## magnesium oxide (No. 225), B-N pair (B_Mg–N_O)
DFT-r2SCAN results
remark: B_Mg–N_O(+4) has rearranged away from the named sites; B_Mg–N_O(+4) may not be converged
metastable (4+/3+) transition level above the valence band: 0.34 eV

## monoclinic zirconia, Ca-Mg pair (Ca_Zr–Mg_Zr)
DFT-HSE06 results
metastable (3−/4−) transition level above the valence band: 1.79 eV
metastable (3−/4−) transition level below the conduction band: 3.42 eV

## wurtzite zinc oxide (No. 186), Cl-vacancy pair (Cl_O–V_O)
DFT-HSE06 results
metastable (3+/2+) triple donor level above the valence band: 1.51 eV
metastable (3+/2+) triple donor level below the conduction band: 1.02 eV
metastable (2+/+) double donor level above the valence band: 0.87 eV
metastable (2+/+) double donor level below the conduction band: 1.66 eV

## 4H-silicon carbide, Si-N pair (Si_C–N_i)
DFT-HSE06 results
remark: Si_C–N_i(0) is lower with its parts further apart; Si_C–N_i can rearrange into a lower defect
metastable (+/0) donor level above the valence band: 2.31 eV
metastable (+/0) donor level below the conduction band: 0.83 eV
metastable (0/−) acceptor level above the valence band: 2.28 eV
metastable (0/−) acceptor level below the conduction band: 0.86 eV

## zinc-blende cadmium telluride, Cd monovacancy (V_Cd)
DFT-r2SCAN results
metastable (0/−) acceptor level above the valence band: 0.14 eV
metastable (−/2−) double acceptor level above the valence band: 0.32 eV

## beta-silicon nitride, P-Si pair (P_Si–Si_N)
DFT-HSE06 results
remark: P_Si–Si_N(0) can rearrange into a lower defect; P_Si–Si_N can rearrange into a lower defect
metastable (+/0) donor level above the valence band: 1.18 eV
metastable (+/0) donor level below the conduction band: 4.60 eV

## monoclinic HfO2 (P21/c), In on Hf's site next to S on O's site
DFT-r2SCAN results
remark: a level of In_Hf–S_O may be missing
metastable (4+/3+) transition level above the valence band: -0.06 eV
metastable (3+/2+) triple donor level above the valence band: 1.40 eV
metastable (2+/+) double donor level above the valence band: 0.61 eV
metastable (+/0) donor level above the valence band: 1.78 eV
metastable (0/−) acceptor level above the valence band: 0.99 eV

## hexagonal lanthanum oxide (No. 164), N-H pair (N_O–H_i)
DFT-r2SCAN results
remark: the host may rearrange around N_O–H_i(+2)
metastable (3+/2+) triple donor level above the valence band: 0.66 eV
metastable (2+/+) double donor level above the valence band: 0.98 eV